Computed values

Within r2SCAN+D3(BJ), AlAsC<sub>2</sub>Nb<sub>4</sub> (space group P-6m2, #187) is found to have a computed band gap of 0.0 eV.